Calculations on Sc4RhCu2Ag (R-3m) with r2SCAN yield an absorption of a small sphere in water (400 to 700 nm) of 25 μm²/μm³ and an absorption of a small sphere in water (700 to 1350 nm) of 8.1 μm²/μm³.

Calculations on Ba2Ga3Ge5 (P-4m2) with r2SCAN yield an absorption of a small sphere in water (400 to 700 nm) of 11 μm²/μm³ and an absorption of a small sphere in water (700 to 1350 nm) of 3.8 μm²/μm³.